Si(111) contacted by C$_{49}$-TiSi$_{2}$, with segregated Pd by r²SCAN with HSE06 band edges (remark: this method failed its lab check) → electron Schottky barrier 0.59 eV, hole Schottky barrier 0.53 eV
C18H20MnN4O8 [P-1] by r²SCAN+rVV10 → calculated band gap E$_{g}$ 0.70 eV
W$_{2}$B$_{2}$C [P6$_{3}$/mmc, No. 194], dilute solid solution of copper by r2SCAN → solution energy of Cu 3.52 eV, solution energy of Cu at the solubility limit 3.52 eV, change in crystal volume on incorporating a single copper impurity -1.5 Å^3, heat of solution at saturation minus that from the element 0.00 eV
orthorhombic SrHfO$_{3}$(010)/monoclinic V$_{2}$Se$_{9}$(110) by r²SCAN+rVV10 with HSE06 band edges → hole barrier from the film into the substrate -1.93 eV, electron barrier from the substrate into the film 2.28 eV
C$_{14}$H$_{24}$CoN$_{2}$O$_{15}$P$_{4}$ [C2/c, No. 15] by r²SCAN+rVV10 (remark: doubtful) → unit-cell parameter a 17.38 Å, b 17.51 Å, lattice parameter c 7.358 Å
NaSr$_{3}$OsO$_{6}$ [R$\bar{3}$c, No. 167] by r2SCAN → energy above the convex hull 0.0 meV/atom, cohesive energy per atom 5.31 eV per atom, D$_{calc}$ 6.11 g/cm3, formation energy per atom including spin-orbit coupling -2.440 eV per atom
Ca$_{2}$(Se$_{2}$O$_{5}$)(SeO$_{3}$) [P$\bar{1}$, No. 2], at 300 kelvin by r2SCAN → lattice thermal conductivity (κ$_{l}$) along [100] 1.7 W/m-K, lattice thermal conductivity along [010] 1.1 W/m-K, lattice part of the thermal conductivity along c 1.5 W/m-K
vertical SnS/ZnPS$_{3}$ heterostructure of monolayers by r²SCAN+rVV10 → interlayer adhesion energy 15.31 meV/Å², van der Waals gap 3.438 Å, interface dipole potential step 0.077 eV